DFT results

According to HSE06, PdNi2Al (space group P4/mmm) (at 7.5 GPa) has a lowest zone-center optical phonon frequency (negative if imaginary) of 164.4 cm⁻¹. According to optB88-vdW, SrTe (strontium telluride) (space group P63/mmc, no. 194) (P = 1.5 GPa) has a lowest zone-center optical phonon frequency (negative if imaginary) of 86.36 cm⁻¹. According to PET-OMAD-S (machine-learned potential), BeHg4Se5 (space group I-4) (+2% biaxial strain in the (001) plane) has a lowest zone-center optical phonon frequency (negative if imaginary) of 23.45 cm⁻¹. At the optB88-vdW level, Sn3STe2 (space group Cm, no. 8) shows a lowest zone-center optical phonon frequency (negative if imaginary) of 42.67 cm⁻¹. According to PET-MAD-S 1.6+D3(BJ) (machine-learned potential), Hf2SnS6 (space group P-3m1, no. 164) (P = 1.5 GPa) has a lowest zone-center optical phonon frequency (negative if imaginary) of 23.06 cm⁻¹. At the r²SCAN level, Mo3Ru2Ni (space group P-6m2) shows a lowest zone-center optical phonon frequency (negative if imaginary) of 65.63 cm⁻¹. At the HSE06 level, ZrAgGe2 (space group P4/nmm) shows a lowest zone-center optical phonon frequency (negative if imaginary) of 76.63 cm⁻¹. According to r²SCAN, HfOS (space group P4/nmm) has a lowest zone-center optical phonon frequency (negative if imaginary) of 123.5 cm⁻¹, an average κL at 300 K of 14.29 W/mK, an in-plane (⊥ c) lattice thermal conductivity at 300 K of 16.99 W/mK, a lattice thermal conductivity κL along c at 300 K of 8.888 W/mK and an isotopically pure lattice thermal conductivity κ_pure at 300 K, averaged over x, y and z of 14.40 W/mK.